We ran r²SCAN on BaSrRu2O6 (P63/mmc) and found that its volume of the unit cell is 263.0 Å³, its number of formula units Z is 2 and its volume per atom is 13.15 Å³. When CsRbSnI₆ (F4̄3m, cubic) is calculated with PET-MAD-S 1.6 (machine-learned potential), the volume of the unit cell is 1590 Å³, the number of formula units Z is 4 and the volume per atom is 44.16 Å³. We ran r²SCAN on LaSc₂Ga₃ (P4/mmm, tetragonal) and found that its volume of the unit cell (Z = 1) is 126.7 Å³. When ZnHg3STe3 (Pmm2) is calculated with Stillinger-Weber (force field), the volume of the unit cell is 238.0 Å³ and the number of formula units Z is 1. We ran r2SCAN+rVV10 on Au₅Ge₂As₃ (Cm, monoclinic) and found that its volume of the unit cell (20 atoms) is 398.2 Å³. When RuPd₃Ge₄ (Pm, monoclinic) is calculated with optPBE-vdW, the volume of the unit cell is 130.6 Å³ and the number of atoms in the cell is 8. We ran HSE on Mn₂OCl₂ (Fdd2, orthorhombic) and found that its volume of the unit cell is 740.8 Å³ and its number of atoms in the cell is 40. We ran r2SCAN+rVV10 on hexagonal close-packed Re and found that its volume of the unit cell is 29.20 Å³ and its number of atoms in the cell is 2.